We ran r2SCAN on Ho$_{2}$Hg (space group Pnma, No. 62) and found that its unit cell volume (12 atoms) is 320.8 Å³. When InGa$_{2}$Sn (space group P4/nmm, No. 129) is calculated with PET-OMat-S (machine-learned potential), the unit cell volume is 190.8 Å³ and the number of formula units Z is 2. When MgInCl$_{3}$ (space group R$\bar{3}$c, No. 167) is calculated with r2SCAN+rVV10, the unit cell volume (hexagonal axes, Z = 6) is 721.2 Å³ and the volume per atom is 24.04 Å³. We ran r2SCAN on Tl4P2O7 (space group P-3m1) and found that its unit cell volume is 217.6 Å³, its number of atoms in the cell is 13 and its volume per atom is 16.74 Å³. We ran AM05 on tellurium-I and found that its unit cell volume (3 atoms) is 96.65 Å³ and its volume per atom is 32.22 Å³. When TiVSn (space group I4mm, No. 107) is calculated with r2SCAN, the unit cell volume is 103.6 Å³ and the number of atoms in the cell is 6. We ran PET-OMat-S (machine-learned potential) on Rb$_{2}$WOCl$_{5}$ (space group I4mm, No. 107) and found that its unit cell volume is 534.7 Å³ and its number of atoms in the cell is 18. When ZrTiO4 (space group I-4m2) is calculated with PBEsol, the unit cell volume (12 atoms) is 153.3 Å³ and the volume per atom is 12.77 Å³. We ran r2SCAN+rVV10 on NbVO$_{4}$ (space group I4$_{1}$/a, No. 88) and found that its unit cell volume (Z = 8) is 526.6 Å³. We ran PBEsol on SrCa$_{2}$Cu (space group P4mm, No. 99) and found that its unit cell volume is 130.1 Å³ and its number of formula units Z is 1. When Cd$_{2}$HgMgS$_{4}$ (space group Pmm2, No. 25) is calculated with LDA, the unit cell volume is 187.6 Å³, the number of formula units Z is 1 and the volume per atom is 23.46 Å³. When Cs$_{2}$RbCl$_{3}$ (space group I4/mmm, No. 139) is calculated with PBEsol, the unit cell volume (Z = 2) is 471.0 Å³.